First-principles data

Task: estimate the PBEsol result for Hf4CN2 (I4/mmm).
Answer: unit cell volume (Z = 2) 187.2 Å³ and volume per atom 13.37 Å³

Q: What does PET-OMat-S (machine-learned potential) give for Ti3Ir3GeSi2 (P-62m)?
A: The unit-cell volume (9 atoms) is 135.1 Å³.

Task: estimate the HSE06 result for CaYCuTe3 (P2_1/m).
Answer: cell volume 354.8 Å³, number of formula units Z 2 and volume per atom 29.56 Å³

Task: estimate the vdW-DF3-opt2 result for full-Heusler Rh2MnSn.
Answer: cell volume (Z = 4) 242.2 Å³ and volume per atom 15.14 Å³

Task: estimate the r2SCAN result for Mg2Co3MnS8 (R-3m).
Answer: volume of the unit cell (hexagonal axes, Z = 3) 725.3 Å³ and volume per atom 17.27 Å³

Task: estimate the PBEsol result for Fe6CoPt2Ru (P4mm).
Answer: conventional cell volume 121.7 Å³ and number of atoms in the cell 10

Q: What does r2SCAN+rVV10 give for CeAl2 (Fd-3m)?
A: The unit cell volume is 504.5 Å³, the number of formula units Z is 8 and the volume per atom is 21.02 Å³.

Q: What does MACE-MPA-0 (machine-learned potential) give for MnFe2Ga (Fm-3m) (remark: not the ground state)?
A: The cell volume V is 190.8 Å³ and the number of formula units Z is 4.

Q: What does PBEsol give for SrCaRu2O6 (I-42m)?
A: The unit cell volume (20 atoms) is 230.7 Å³ and the volume per atom is 11.54 Å³.

Task: estimate the WC result for AgBiBa6N2 (P-6m2).
Answer: unit cell volume 323.4 Å³, number of atoms in the cell 10 and volume per atom 32.34 Å³

Q: What does EAM (force field) give for dhcp Al (P6_3/mmc)?
A: The cell volume (4 atoms) is 66.44 Å³ and the volume per atom is 16.61 Å³.

Task: estimate the MACE-MPA-0 (machine-learned potential) result for B33 ZrNi.
Answer: unit cell volume (Z = 4) 134.7 Å³

Q: What does PBEsol give for Si2GeSn (Cm)?
A: The conventional cell volume (16 atoms) is 397.0 Å³.

Q: What does r2SCAN+rVV10 give for Sr2BeSb2 (I-42d)?
A: The unit-cell volume (Z = 4) is 584.8 Å³ and the volume per atom is 29.24 Å³.

Q: What does PBE give for NaScFe2O4 (P4/mmm)?
A: The unit cell volume is 90.67 Å³, the number of atoms in the cell is 8 and the volume per atom is 11.33 Å³.

Task: estimate the HISS result for AgGeSiP3 (P1).
Answer: unit cell volume 119.1 Å³, number of formula units Z 1 and volume per atom 19.84 Å³

Q: What does r2SCAN+U give for MgCo2O3 (C2/m)?
A: The conventional cell volume (Z = 2) is 115.4 Å³.

Q: What does r2SCAN give for BaSrGe4 (P2/m)?
A: The unit cell volume is 159.9 Å³, the number of formula units Z is 1 and the volume per atom is 26.65 Å³.

Q: What does EAM (force field) give for CoNiCu (P4mm)?
A: The volume of the conventional unit cell (Z = 2) is 67.54 Å³.

Task: estimate the PBEsol result for LaGaZn (C2/m).
Answer: cell volume (12 atoms) 259.6 Å³

Task: estimate the PET-MAD-S 1.6 (machine-learned potential) result for PdPtSbBi (P3m1).
Answer: conventional cell volume (4 atoms) 87.69 Å³ and volume per atom 21.92 Å³

Task: estimate the r2SCAN result for Pt6Bi2As (C2/m).
Answer: unit cell volume 333.5 Å³ and number of atoms in the cell 18

Q: What does PBEsol give for Sn3HfO8 (Cmmm)?
A: The cell volume (24 atoms) is 294.8 Å³.

Task: estimate the PET-MAD-S 1.6 (machine-learned potential) result for SnIn2Se2Te2 (Imm2).
Answer: cell volume (14 atoms) 413.8 Å³